Simulation summary

formula & symmetry & functional & result \\
\hline
Cd2SiS4 & Fd-3m & r2SCAN+rVV10 & unit-cell volume (Z = 8) 1142 Å³ \\
HfMgO$_{3}$ & I4/mcm & DFT-PBEsol & unit cell volume 241.0 Å³; number of atoms in the cell 20; volume per atom 12.05 Å³ \\
Ag$_{5}$Cl$_{2}$F$_{5}$ & P-1 & DFT (r2SCAN) & unit cell volume (12 atoms) 198.8 Å³ \\
AlCuTe$_{2}$ & R3m & DFT (r2SCAN) & unit cell volume (hexagonal axes) 330.5 Å³; number of atoms in the cell 12 \\